First-principles data

r²SCAN gives Sc<sub>2</sub>ZrSi<sub>2</sub> in P4/mbm a colour CIELAB (L*) of 72, a colour CIELAB (a*) of -1, a colour CIELAB (b*) of 1 and a colour CIELAB (C*) of 1. HSE06 gives Nb<sub>Si</sub> in O<sub>0.6667</sub>Si<sub>0.3333</sub> glass (site average) (remark: this method missed its lab check; a learned potential made the glass; HSE06 spreads holes too much in silica; often inside a band) a vertical level above valence band (charge 0 to -1) of 7.76 eV and a vertical level below conduction band (charge 0 to -1) of -0.27 eV. r2SCAN+rVV10 predicts that AgCdInSe<sub>3</sub> in Cm (for T = 300 K) has a cubic forces at classical thermal displacements percent of harmonic of 24, a four phonon percent of heat carrying phonons scattering of 42 and a tunnelling percent of conductivity of 13. r2SCAN+rVV10 gives Pt substituting for Si in orthorhombic MgSiN2 in Pna21 (1 in 8) (remark: doubtful: it includes the strain energy of another functional's geometry) a substitution energy of 8.66 eV.